Computed values

We ran r2SCAN meta-GGA on Ga6ZnCa (P4/mmm, #123) and found that its volume-normalised absorption cross-section of a small spherical particle in water over 400–700 nm is 10 μm²/μm³ and its volume-normalised absorption cross-section of a small spherical particle in water over 700–1350 nm is 3.5 μm²/μm³.